Computed values

PbCs4Ge3Cl12 [Im-3m] by r²SCAN shifted to the HSE06 gap + SOC => direct-transition absorption coefficient α(589 nm) 5.2 per μm, ideal solar cell efficiency for a 0.5 μm thick absorber with direct absorption only 27.9 %
intermetallic TaV2Mo8 [C2/m] by r2SCAN => bare plasma frequency ω_pl 6.43 eV, Fermi velocity v_F (rms) 7.07 ×10⁵ m/s, ρ_0 × λ 8.90 ×10⁻¹⁶ Ω m², smallest intraband plasma frequency 6.03 eV, Drude plasma energy (maximum over directions) 6.65 eV, resistivity–mean free path product along the best axis 8.43 ×10⁻¹⁶ Ω m²